First-principles data

With DFT (r2SCAN), we obtain for Fe3MnTi2 in R-3m, #166 a density ρ of 6.55 g/cm³, a cohesive energy E_c of 4.63 eV per atom and a density of states at the Fermi level of 0.41 per eV per atom.

With DFT (r2SCAN), we obtain for Au2BO4Sc in I-4, #82 a density ρ of 8.694 g/cm³, a mean nearest-neighbour (NN) spacing of 1.768 Å, a lattice constant a of 4.804 Å, a c-axis length of 8.501 Å and an average distance from the Au site to its 4 nearest neighbors of 2.393 Å.

Calculations on an amorphous solid of 25.0% Ge, 25.0% Sb, 50.0% Te by atoms with r²SCAN+rVV10 (remark: a learned potential made the glass) yield a density ρ of 5.77 g/cm³.

With DFT (r2SCAN), we obtain for Ca7Rh in R-3m, #166 (spin-unpolarized) a density ρ of 2.06 g/cm³, a cohesive energy E_c of 2.55 eV per atom and a density of states at the Fermi level of 1.042 per eV per atom.

Calculations on Cd3MgS2Te2 in Pm with hybrid DFT (HSE06) yield a density ρ of 4.773 g/cm³, a mean nearest-neighbour (NN) spacing of 2.584 Å, a lattice constant a of 7.561 Å, a cell parameter along the b axis of 4.376 Å, a c-axis length of 7.587 Å and an angle between the a and c axes of the conventional cell of 109.3 °.

Calculations on AgAsO3 in C2/m, #12 with DFT (r2SCAN) yield a density ρ of 6.29 g/cm³ and a cohesive energy E_c of 3.83 eV per atom.

With r²SCAN+rVV10, we obtain for LiZnPSe4 in I-4 a density ρ of 4.09 g/cm³, an energy above the lowest-energy combination of other phases of 23 meV per atom and a cohesive energy E_c of 3.12 eV per atom.

Experimentally, BAs (F-43m) has a density of 5.22 g/cm³. Calculations on wurtzite BAs in P63mc with DFT (r2SCAN) yield a density ρ of 5.21 g/cm³ and a cohesive energy E_c of 4.62 eV per atom.

Calculations on In4Ge4O13F in Imm2 with r²SCAN+rVV10 yield a density ρ of 6.86 g/cm³, a cohesive energy E_c of 4.84 eV per atom and a density of states at the Fermi level of 0.07 per eV per atom.

With r²SCAN+rVV10, we obtain for Bi4Cu2Sr3Zn2 in P-3m1, #164 a density ρ of 7.36 g/cm³.

Calculations on S3SiZn in P42/mnm, #136 with DFT (r2SCAN) yield a density ρ of 2.84 g/cm³, an energy above the lowest-energy combination of other phases of 13 meV per atom and a cohesive energy E_c of 3.84 eV per atom.

With DFT (r2SCAN), we obtain for Y2Mn2Cm2O5Te2F2 in C2 a density ρ of 7.43 g/cm³ and a cohesive energy E_c of 5.78 eV per atom.